First-principles data

Ra$_2$ZnTeO$_6$ (space group Fm$\bar{3}$m, no. 225); HSE; total magnetic moment per atom 0.0 μB/atom
La(BF$_4$)$_3$ (space group P6$_3$/m, no. 176); r²SCAN; F 2p orbital occupancy per atom 5.5; VBM-referenced center of mass of the occupied F 2p partial DOS -2.12 eV
BaSrZrSnO$_6$ (space group F$\bar{4}$3m, no. 216), electrons; r2SCAN with spin–orbit coupling; absolute Seebeck coefficient S(T = 600 K) at doping level N = 1e+18 cm⁻³ -653 μV/K; absolute Seebeck coefficient S(T = 600 K) at doping level N = 1e+19 cm⁻³ -456 μV/K; absolute Seebeck coefficient S(T = 600 K) at doping level N = 1e+20 cm⁻³ -272 μV/K; absolute Seebeck coefficient S(T = 600 K) at doping level N = 1e+21 cm⁻³ -138 μV/K
Ga2Se3 (space group I41md); r2SCAN+rVV10; distance to the convex hull 27 meV/atom; cohesive energy 3.50 eV/atom; density 4.56 g/cc; vs experiment: Ga2Se3 (phase not stated): cohesive energy = 3.37 eV per atom (heats of formation)
CoNi2PtN (space group P4/mmm); r²SCAN; N(E$_F$) with SOC 0.83 per eV per atom; cohesive energy with SOC 4.76 eV/atom
WRuIr$_2$ (space group Cmcm, no. 63); r²SCAN; mean atomic volume 14 Å^3/atom
Y$_2$O$_2$Se (space group P$\bar{3}$m1, no. 164), +3.6% (0001) biaxial strain; HSE; calculated E$_g$ (direct) 3.592 eV
Ni2BC (space group Cc); r²SCAN; formation energy from the elements 0.2 eV/atom
delafossite LuAgO2 (space group R-3m), (0001) surface, ending in half a plane of Ag over O, from the bulk band edges; r²SCAN; surface electron affinity χ 1.7 eV
TiAl$_5$ (space group C2/m, no. 12); GGA-PBEsol; N(E) within ~0.4 eV of E$_F$ 0.641 states/eV per atom
Cs$_6$Cd$_2$O$_5$ (space group Cm, no. 8); HSE; calculated direct band gap 2.84 eV; calculated band-gap energy (incl. SOC) 2.65 eV
Sr$_2$RuGaN (space group P4/mmm, no. 123); SevenNet-l3i5 (machine-learned potential); minimum optical phonon frequency ω$_{min}$ at the Γ point (imaginary modes negative) -762.0 cm-1